Computed values

At the PET-OMat-S (machine-learned potential) level, Y2TaNbSi2 in P-4m2 shows a unit cell volume of 124.7 Å³, a number of formula units Z of 1 and a volume per atom of 20.79 Å³.
At the HSE06+D3 level, AgH4MoNSe4 in I-4 shows a unit cell volume of 400.3 Å³, a number of formula units Z of 2 and a volume per atom of 18.19 Å³.
According to r2SCAN+rVV10, anorpiment (As2S3) in P-1 has a unit cell volume of 493.8 Å³ and a number of formula units Z of 4.
At the PET-MAD-S 1.6 (machine-learned potential) level, SbF3 in Pm-3m shows a unit cell volume of 85.31 Å³ and a number of atoms in the cell of 4.